Calculated properties

| formula | symmetry | method | ρ [g/cm^3] | formation energy ΔE_cp relative to the most competing phases [meV atom⁻¹] | atomisation energy per atom [eV/atom] | total DOS at the Fermi energy [per eV per atom] |
|---|---|---|---|---|---|---|
| InSb2Te4 | R-3m | r2SCAN+rVV10 | 6.46 | 38 | 2.77 | 0.45 |